Tl$_{3}$DySc$_{2}$S$_{6}$ (thallium dysprosium scandium sulfide) (C2/m, #12) / r2SCAN meta-GGA (remark: 4f levels left out) / E_above_hull 8 meV per atom / crystal density 6.04 g/cc / formation enthalpy with spin-orbit coupling -1.601 eV/atom
NaCaRhH$_{6}$ (sodium calcium rhodium hydride) (F$\bar{4}$3m, #216) / r2SCAN meta-GGA / E_above_hull 0.0 meV per atom / E$_{coh}$ 3.09 eV/atom / crystal density 3.11 g/cc
Cu$_{2}$TlAsCl$_{6}$ (R$\bar{3}$, #148) / r2SCAN+rVV10 / E_above_hull 94 meV per atom / E$_{coh}$ 2.93 eV/atom / crystal density 4.00 g/cc / formation enthalpy with spin-orbit coupling -0.757 eV/atom
Sr$_{2}$AgTcO$_{6}$ (strontium silver technetium oxide) (P2$_{1}$/c, #14) / r2SCAN meta-GGA / E_above_hull 17 meV per atom / E$_{coh}$ 5.01 eV/atom / crystal density 5.76 g/cc
PtBaTeO$_{6}$ (P312, #149) / r2SCAN meta-GGA / E_above_hull 0.0 meV per atom / E$_{coh}$ 4.56 eV/atom / crystal density 6.62 g/cc / formation enthalpy with spin-orbit coupling -1.564 eV/atom
RbCmSiS$_{4}$ (Pnma, #62) / r2SCAN+rVV10 / E_above_hull 0.0 meV per atom / E$_{coh}$ 4.77 eV/atom / crystal density 4.55 g/cc / total moment μ$_{tot}$ 0.00 μB per formula unit / formation enthalpy with spin-orbit coupling -1.601 eV/atom
Cs$_{2}$PbCdO$_{4}$ (cesium lead cadmium oxide) (I$\bar{4}$, #82) / r2SCAN meta-GGA / E_above_hull 50 meV per atom / E$_{coh}$ 3.36 eV/atom / crystal density 6.17 g/cc / formation enthalpy with spin-orbit coupling -1.255 eV/atom
RbCaIBr2 (P4mm) / r2SCAN+rVV10 / E_above_hull 46 meV per atom / E$_{coh}$ 3.53 eV/atom / crystal density 3.48 g/cc / formation enthalpy with spin-orbit coupling -2.032 eV/atom
Fr2HgF6 (Fm-3m) / r2SCAN meta-GGA / E_above_hull 0.0 meV per atom / crystal density 6.21 g/cc / formation enthalpy with spin-orbit coupling -1.994 eV/atom
RbKPuF$_{6}$ (rubidium potassium plutonium fluoride) (P$\bar{3}$1c, #163) / r2SCAN meta-GGA / E_above_hull 80 meV per atom / E$_{coh}$ 4.63 eV/atom / crystal density 4.09 g/cc / formation enthalpy with spin-orbit coupling -3.519 eV/atom
Sc$_{2}$Ti$_{2}$O$_{7}$ (scandium titanium oxide) (C2/m, #12) / r2SCAN meta-GGA / E_above_hull 10 meV per atom / E$_{coh}$ 6.95 eV/atom / crystal density 3.43 g/cc
Sr$_{2}$CuO$_{5}$C (I4/m, #87) / r2SCAN meta-GGA / E_above_hull 23 meV per atom / E$_{coh}$ 5.46 eV/atom / crystal density 4.81 g/cc